crystal	symmetry	case	method	work function [eV]
(010) Sc2Pt2Ga3Al surface	Cm	film 10.5 angstroms in thickness	r2SCAN+SOC	4.4
LaThCo4B4	Cmmm	(041) surface, no spin	r2SCAN	3.4
(100) Au3Cu7 surface	C2/m	film 13.3 angstroms in thickness	r2SCAN+SOC	4.7
Tb5Sb3	P63/mcm	(10-10) surface, ending in Sb over Tb	r2SCAN+rVV10	3.9
(100) Y2Au2Bi surface	P4/mbm	film 11.8 angstroms in thickness	optB88-vdW	4.0
(211) Zr2TaSi2 surface	P4/mbm	-	r2SCAN	4.0
Y4AuTe3	Cmmm	(010) surface, ending in Y over 2 Te	r2SCAN+rVV10	3.1
(100) YPdPtSi2 surface	P4/nmm	YPdPtSi2-terminated, with YPdPtSi2 beneath	r2SCAN	4.3
gersdorffite (NiAsS)	P213	(210) facet, terminated by 2 As, with 2 Ni beneath	r2SCAN	5.0
(10-12) PrAuSn surface	P63/mmc	AuSn-terminated, with 2 Pr beneath	r2SCAN	3.3
(211) Mg4P6ON12 surface	I-43m	terminated by half a layer of N, with 2 P beneath	r2SCAN	6.4
(0001) C40 TaGe2 surface	-	film 11.2 angstroms in thickness	r2SCAN	4.4
(110) CuCo4GaS8 surface	F-43m	terminated by half a layer of S, with CuCo2GaS4 beneath	r2SCAN	5.6
(010) In2CrTeO8 surface	Cmmm	film 10.3 angstroms in thickness	PBEsol	6.1
RbCuPdF5	Imma	(110) surface, ending in half a plane of RbF over 2 F	r2SCAN	5.3
(011) MnCoAl12 surface	Amm2	terminated by 2 Al, with 2 Al, Al and Co beneath	r2SCAN	4.3
(100) IrB surface	Cmcm	film 8.1 angstroms in thickness	TASK	4.6
(110) Mn5Fe3 surface	Cmmm	terminated by 2 Mn, with Mn beneath	r2SCAN	3.9
(001) Pt6Si5 surface	P21/m	-	r2SCAN	5.1
PdNi	-	(11-20) surface slab, ~8 Å thick, outermost Pd replaced by Pt	r2SCAN	4.9
Na3VMn6Ga2As8	P-3m1	(10-10) surface	r2SCAN	3.2
ZrGe	Pnma	(001) surface	r2SCAN+rVV10	3.8
(100) SrMg4Ge2 surface	P42/mnm	Mg-terminated, with Mg and Ge beneath	r2SCAN	3.5
(10-10) Ti2Sn surface	P63/mmc	terminated by half a layer of Ti, with TiSn beneath	r2SCAN	3.8